Calculations on Sc2Rh4CdAl in P4/mmm with r2SCAN yield a DOS near EF (about ±0.2 eV) of 0.309 states/eV per atom, a VRH shear modulus G of 76.34 GPa, a VRH-averaged elastic modulus E of 198.6 GPa, a stiffness matrix element C11 of 268.1 GPa, a stiffness matrix element C12 of 107.7 GPa and a stiffness matrix element C13 of 121.9 GPa. With PBEsol, we obtain for Zr4RuNi in P4/mmm a DOS near EF (about ±0.2 eV) of 0.925 states/eV per atom.